compound	space group	theory	result
GePSe	C2/m	DFT (LDA)	unit cell volume (Z = 4) 264.3 Å³
Pu2K2I2Cl5	I4/mmm, #139	r²SCAN+rVV10	unit cell volume 869.9 Å³; number of formula units Z 2; volume per atom 39.54 Å³
antiperovskite InTi3C	-	MACE-MPA-0 (machine-learned potential)	unit cell volume (Z = 1) 75.55 Å³
Sc3LaSi3	Pnma, #62	DFT-r2SCAN	unit cell volume 1183 Å³; number of formula units Z 8